Calculated properties

* thortveitite-type Y2Si2O7(111)/Ag(111) interface: r2SCAN+rVV10 (remark: this method failed a lab check: a work of adhesion's change between two substrates) interface separation energy 0.670 J/m2, W_adh (upper limit 2 × metal surface energy) 0.667 J/m2, θc 118 °